Calculated properties

Q: What does r²SCAN's bands fitted to HSE06's (with spin-orbit coupling) give for ZnHfN2 (P3m1)?
A: The electronic band gap used (HSE06 hybrid functional, spin-orbit effects included) is 3.30 eV.

Task: estimate the r²SCAN's bands fitted to HSE06's (with spin-orbit coupling) result for monoclinic CuGaTeSe (Cc) (temperature: 600, bands: hse06, carriers: holes, doping: 19).
Answer: electronic band gap used (HSE06 hybrid functional, spin-orbit effects included) 1.26 eV

Q: What does r²SCAN's bands fitted to HSE06's (with spin-orbit coupling) give for half-Heusler ZrCoSb (F-43m)?
A: The electronic band gap used (HSE06 hybrid functional, spin-orbit effects included) is 1.55 eV.

Q: What does r²SCAN's bands fitted to HSE06's (with spin-orbit coupling) give for tetragonal Au$_4$GeO$_4$ (P4$_2$/n)?
A: The electronic band gap used (HSE06 hybrid functional, spin-orbit effects included) is 1.21 eV.

Task: estimate the r²SCAN's bands fitted to HSE06's (with spin-orbit coupling) result for orthorhombic Tl$_2$Cu$_2$ZrTe$_4$ (C222).
Answer: electronic band gap used (HSE06 hybrid functional, spin-orbit effects included) 0.99 eV

Q: What does r²SCAN's bands fitted to HSE06's (with spin-orbit coupling) give for tetragonal Ag$_2$CdSiTe$_4$ (I-4) (temperature: 600, bands: hse06, carriers: electrons, doping: 19)?
A: The electronic band gap used (HSE06 hybrid functional, spin-orbit effects included) is 1.26 eV.

Q: What does r²SCAN's bands fitted to HSE06's (with spin-orbit coupling) give for rhombohedral CaZrN$_2$ (R-3m)?
A: The electronic band gap used (HSE06 hybrid functional, spin-orbit effects included) is 1.38 eV.

Task: estimate the r²SCAN's bands fitted to HSE06's (with spin-orbit coupling) result for monoclinic Ag$_2$ZnSiTe$_3$S (Cm).
Answer: electronic band gap used (HSE06 hybrid functional, spin-orbit effects included) 0.95 eV

Q: What does r²SCAN's bands fitted to HSE06's (with spin-orbit coupling) give for tetragonal AgMgAuSiTe$_4$ (I-4) (temperature: 600, bands: hse06, carriers: electrons, doping: 19)?
A: The electronic band gap used (HSE06 hybrid functional, spin-orbit effects included) is 1.24 eV.

Q: What does r²SCAN's bands fitted to HSE06's (with spin-orbit coupling) give for triclinic MgHg$_3$As$_{16}$ (P1) (temperature: 600, bands: hse06, carriers: electrons, doping: 19)?
A: The electronic band gap used (HSE06 hybrid functional, spin-orbit effects included) is 0.97 eV.

Q: What does r²SCAN's bands fitted to HSE06's (with spin-orbit coupling) give for rhombohedral Ge$_2$SbTe$_2$ (R3m) (temperature: 300, bands: hse06, carriers: electrons, doping: 19)?
A: The electronic band gap used (HSE06 hybrid functional, spin-orbit effects included) is 0.16 eV.